DFT results

When the lanthanum iridium silver germanide La2Ir4AgGe3 [#115] is calculated with r2SCAN, the unscreened plasma energy of free electrons is 3.26 eV, the least unscreened plasma energy over polarisations is 2.41 eV, the lowest plasmon is 14.44 eV, the sunlight absorbed by an opaque piece is 46 %, the daylight through a 10 nm film is 25 % and the width of hyperbolic range is 0.00 eV.
When the potassium silver neptunium bromide KAgNpBr6 [#163] is calculated with r2SCAN+rVV10, the mean electron effective mass is 17.00 electron masses.